DFT results

TaCoS₄ (space group Pmn2₁)
functional: r2SCAN+rVV10
ΔE_hull: 0.0 meV/atom
cohesive energy: 5.14 eV atom⁻¹
D_calc: 5.54 g/cc
SOC-corrected formation energy: -0.861 eV atom⁻¹

PuInRb₂Br₆ (space group P2₁/c)
functional: r2SCAN+U
ΔE_hull: 26 meV/atom
D_calc: 4.29 g/cc

TcRb₂Br₆ (space group Fm3̄m)
functional: r2SCAN+rVV10
ΔE_hull: 0.0 meV/atom
cohesive energy: 3.22 eV atom⁻¹
D_calc: 4.41 g/cc

CeMnI6 (space group P-31m)
functional: r2SCAN+U+rVV10
ΔE_hull: 61 meV/atom
D_calc: 4.86 g/cc
SOC-corrected formation energy: -1.084 eV atom⁻¹

Cs₆OTe₂ (space group Fm3̄m)
functional: r2SCAN+rVV10
ΔE_hull: 0.0 meV/atom
cohesive energy: 2.70 eV atom⁻¹
D_calc: 4.79 g/cc
SOC-corrected formation energy: -1.302 eV atom⁻¹

AgInHfS4 (space group Imma)
functional: r2SCAN
ΔE_hull: 17 meV/atom
cohesive energy: 4.44 eV atom⁻¹
D_calc: 5.59 g/cc
SOC-corrected formation energy: -1.083 eV atom⁻¹

Bi2OSe2 (space group Ibam)
functional: r2SCAN+rVV10
ΔE_hull: 102 meV/atom
cohesive energy: 3.34 eV atom⁻¹
D_calc: 8.35 g/cc
SOC-corrected formation energy: -0.538 eV atom⁻¹

PuPaRbO₆ (space group Imma)
functional: r2SCAN
ΔE_hull: 106 meV/atom
cohesive energy: 6.03 eV atom⁻¹
D_calc: 6.26 g/cc
SOC-corrected formation energy: -3.058 eV atom⁻¹

SrCu2(SeO3)2Cl2 (space group P21)
functional: r2SCAN+U
ΔE_hull: 0.0 meV/atom
D_calc: 4.30 g/cc

Sn₂Co₃Ni₃Li₄O₁₆ (space group Cm)
functional: r2SCAN+U
ΔE_hull: 44 meV/atom
D_calc: 5.41 g/cc
SOC-corrected formation energy: -1.510 eV atom⁻¹

CsHg2UI6 (space group R-3)
functional: r2SCAN+U
ΔE_hull: 174 meV/atom
D_calc: 5.07 g/cc

HgH₂SeBr₂ (space group Cmc2₁)
functional: r2SCAN+rVV10
ΔE_hull: 28 meV/atom
cohesive energy: 2.12 eV atom⁻¹
D_calc: 5.49 g/cc
SOC-corrected formation energy: -0.267 eV atom⁻¹

YCmSe₃ (space group Cmcm)
functional: r2SCAN+rVV10
ΔE_hull: 11 meV/atom
cohesive energy: 5.44 eV atom⁻¹
D_calc: 7.26 g/cc
M_tot: 0.00 μB per formula unit
SOC-corrected formation energy: -2.106 eV atom⁻¹

AlGaO₃ (space group Pna2₁)
functional: r2SCAN
ΔE_hull: 30 meV/atom
cohesive energy: 5.66 eV atom⁻¹
D_calc: 5.04 g/cc

SnBeSb₂ (space group I4̄2d)
functional: r2SCAN+rVV10
ΔE_hull: 0.0 meV/atom
cohesive energy: 3.26 eV atom⁻¹
D_calc: 5.54 g/cc
SOC-corrected formation energy: -0.024 eV atom⁻¹

V₃TeCl₇ (space group P3m1)
functional: r2SCAN+U+rVV10
ΔE_hull: 143 meV/atom
D_calc: 3.27 g/cc
SOC-corrected formation energy: -1.287 eV atom⁻¹

CuCs₄P₂Cl₁₂ (space group C2/m)
functional: r2SCAN+rVV10
ΔE_hull: 0.0 meV/atom
cohesive energy: 3.10 eV atom⁻¹
D_calc: 3.36 g/cc

MgTlSbS₃ (space group P2₁/m)
functional: r2SCAN+rVV10
ΔE_hull: 98 meV/atom
cohesive energy: 3.45 eV atom⁻¹
D_calc: 4.66 g/cc
SOC-corrected formation energy: -0.719 eV atom⁻¹

C₂₄H₂₀N₂O₁₀ (space group P1)
functional: r2SCAN+rVV10
ΔE_hull: 198 meV/atom
cohesive energy: 5.21 eV atom⁻¹
D_calc: 1.56 g/cc

Cr₄MnCdSe₈ (space group F4̄3m)
functional: r2SCAN
ΔE_hull: 2 meV/atom
cohesive energy: 3.62 eV atom⁻¹
D_calc: 5.40 g/cc

Li₈PbO₆ (octalithium plumbate) (space group R3̄)
functional: r2SCAN
ΔE_hull: 0.0 meV/atom
cohesive energy: 4.01 eV atom⁻¹
D_calc: 4.33 g/cc
SOC-corrected formation energy: -1.830 eV atom⁻¹

Nb₂HoCs₃O₈ (space group P3̄m1)
functional: r2SCAN
remark: 4f levels left out
ΔE_hull: 4 meV/atom
D_calc: 5.09 g/cc

Np₃Cs₄Si₄O₁₇ (space group C2/m)
functional: r2SCAN
ΔE_hull: 14 meV/atom
cohesive energy: 5.97 eV atom⁻¹
D_calc: 5.46 g/cc
SOC-corrected formation energy: -3.031 eV atom⁻¹

NpCa₂F₈ (space group I4/mmm)
functional: r2SCAN+U
ΔE_hull: 52 meV/atom
D_calc: 4.74 g/cc